Calculations on SnCs$_4$O$_4$ (P2$_1$/c) with r2SCAN+rVV10 yield a mean electron effective mass of 0.39 m_e.
Calculations on Cu$_3$Te$_2$O$_6$F$_2$ (C2/m) with r2SCAN+rVV10 yield a mean electron effective mass of 17.00 m_e.